{"compound": "Ba2AcAg5Se6", "space_group": "No. 12", "method": "r²SCAN+rVV10", "mean Bader charge on silver atoms [e]": 0.24, "mean Bader charge on barium atoms [e]": 1.46, "mean Bader charge on actinium atoms [e]": 1.96, "mean Bader charge on selenium atoms [e]": -1.01}
{"compound": "Pd4AgP", "space_group": "C2/c", "method": "DFT-r2SCAN", "mean Bader charge on palladium atoms [e]": -0.10, "mean Bader charge on silver atoms [e]": 0.10, "mean Bader charge on phosphorus atoms [e]": 0.30}
{"compound": "Cs2BaCd2S4", "space_group": "C2/m", "method": "r²SCAN+rVV10", "mean Bader charge on cesium atoms [e]": 0.81, "mean Bader charge on barium atoms [e]": 1.45, "mean Bader charge on cadmium atoms [e]": 0.82, "mean Bader charge on sulfur atoms [e]": -1.17}
{"compound": "LaAg2In", "space_group": "No. 194", "method": "DFT-r2SCAN", "mean Bader charge on lanthanum atoms [e]": 1.49, "mean Bader charge on silver atoms [e]": -0.68, "mean Bader charge on indium atoms [e]": -0.12}
{"compound": "Mn(H2PO2)2", "space_group": "R-3", "method": "DFT-r2SCAN", "mean Bader charge on manganese atoms [e]": 1.61, "mean Bader charge on hydrogen atoms [e]": -0.57, "mean Bader charge on phosphorus atoms [e]": 3.44, "mean Bader charge on oxygen atoms [e]": -1.55}
{"compound": "Ce2AgO2S2", "space_group": "P-3m1", "method": "DFT-r2SCAN", "mean Bader charge on silver atoms [e]": 0.40, "mean Bader charge on cerium atoms [e]": 2.14, "mean Bader charge on oxygen atoms [e]": -1.29, "mean Bader charge on sulfur atoms [e]": -1.05}
{"compound": "SrYIn", "space_group": "P4/nmm", "method": "DFT-r2SCAN", "mean Bader charge on strontium atoms [e]": 1.28, "mean Bader charge on yttrium atoms [e]": 1.35, "mean Bader charge on indium atoms [e]": -2.63}
{"compound": "MgAl2O4 (magnesium aluminate)", "space_group": "No. 62", "method": "DFT-r2SCAN", "mean Bader charge on magnesium atoms [e]": 1.74, "mean Bader charge on aluminum atoms [e]": 2.58, "mean Bader charge on oxygen atoms [e]": -1.72}
{"compound": "BaRh2Sn2", "space_group": "No. 139", "method": "DFT-r2SCAN", "mean Bader charge on barium atoms [e]": 1.29, "mean Bader charge on rhodium atoms [e]": -0.71, "mean Bader charge on tin atoms [e]": 0.07}
{"compound": "Y7Ni2S2", "space_group": "No. 44", "method": "DFT-r2SCAN", "mean Bader charge on yttrium atoms [e]": 1.22, "mean Bader charge on nickel atoms [e]": -2.60, "mean Bader charge on sulfur atoms [e]": -1.66}
{"compound": "Co4PdGa5", "space_group": "No. 123", "method": "DFT-r2SCAN", "mean Bader charge on cobalt atoms [e]": -0.31, "mean Bader charge on palladium atoms [e]": -0.55, "mean Bader charge on gallium atoms [e]": 0.36}
{"compound": "MnFe7", "space_group": "No. 139", "method": "DFT-r2SCAN", "mean Bader charge on manganese atoms [e]": 0.28, "mean Bader charge on iron atoms [e]": -0.04}